Formula	Space group	Functional	Unit cell volume [Å³]	Number of formula units Z
ZrBa$_3$P$_3$	Cmce, no. 64	r²SCAN+rVV10	1796	8